Computed values

r2SCAN gives rhombohedral Mn₃WO₆ (R3) a cell volume (hexagonal axes) of 339.0 Å³ and a number of formula units Z of 3. PET-OMAD-S (machine-learned potential) gives monoclinic CsRb₃Pb₂Sn₂ (Pm) a cell volume of 339.0 Å³ and a number of atoms in the cell of 8. MACE-MPA-0 (machine-learned potential) gives tetragonal Nb₅Mn (P4/mmm) a cell volume (6 atoms) of 102.0 Å³ and a volume per atom of 17.00 Å³. r2SCAN+rVV10 gives KAuO (I4/mmm) a cell volume of 505.2 Å³, a number of formula units Z of 8 and a volume per atom of 21.05 Å³. SevenNet-l3i5 (machine-learned potential) gives HfIr3Co3As4 (Amm2) a cell volume (Z = 2) of 319.7 Å³. PBEsol predicts that Ti6VAl5 (P2/m) has a cell volume (12 atoms) of 187.6 Å³. r2SCAN predicts that hexagonal Mo₂Ni₃Si (P6₃/mmc) has a cell volume (Z = 2) of 144.4 Å³. r2SCAN predicts that Ni5Ta11O32 (Cmmm) has a cell volume of 1087 Å³, a number of atoms in the cell of 96 and a volume per atom of 11.32 Å³. OFR2 predicts that orthorhombic Cs₄Zn₂SnSi (Amm2) has a cell volume of 624.1 Å³ and a number of formula units Z of 2. r2SCAN gives tetragonal Zr₃SnO₈ (P-4m2) a cell volume of 170.6 Å³ and a number of atoms in the cell of 12. r2SCAN gives monoclinic Ca₃Ti₂VN₆ (P2₁/m) a cell volume (Z = 2) of 313.2 Å³. SevenNet-0 (machine-learned potential) gives monoclinic RhAgTe₄ (P2/m) a cell volume (6 atoms) of 162.4 Å³. MS0 predicts that CrB-type YGe (Cmcm) has a cell volume (Z = 4) of 180.2 Å³. PBEsol gives rhombohedral TiNbCo₄ (R-3m) a cell volume (hexagonal axes) of 429.8 Å³ and a number of atoms in the cell of 36. r2SCAN predicts that tetragonal Cu₂ZnPbSe₄ (I-4) has a cell volume (Z = 2) of 382.7 Å³. vdW-DF-cx gives L12 FeNi₃ (Pm-3m) a cell volume of 42.80 Å³, a number of atoms in the cell of 4 and a volume per atom of 10.70 Å³. HSE06 predicts that rhombohedral V₃Mo₃Pd₂ (R32) has a cell volume (hexagonal axes) of 344.4 Å³ and a number of atoms in the cell of 24. MACE-MPA-0 (machine-learned potential) gives tetragonal ZrTiPd (P4/nmm) a cell volume (6 atoms) of 109.0 Å³. SevenNet-l3i5+D3(BJ) (machine-learned potential) predicts that rhombohedral In₂O₃ (R3m) has a cell volume (hexagonal axes) of 206.4 Å³ and a number of formula units Z of 3. SevenNet-0 (machine-learned potential) gives orthorhombic Pt₂Co₅NiGe₄ (Fmm2) a cell volume (Z = 4) of 632.9 Å³ and a volume per atom of 13.18 Å³. r2SCAN predicts that trigonal ZnAl₂ (P-3m1) has a cell volume (3 atoms) of 46.49 Å³ and a volume per atom of 15.50 Å³. PET-OMat-S (machine-learned potential) gives Si3GeSn2 (Imm2) a cell volume (12 atoms) of 308.2 Å³. MACE-MPA-0 (machine-learned potential) gives CdZnO2 (R-3m) a cell volume (hexagonal axes) of 141.8 Å³ and a number of atoms in the cell of 12. SevenNet-l3i5 (machine-learned potential) predicts that tetragonal Pt₄S (P-42₁c) has a cell volume of 156.1 Å³, a number of formula units Z of 2 and a volume per atom of 15.61 Å³.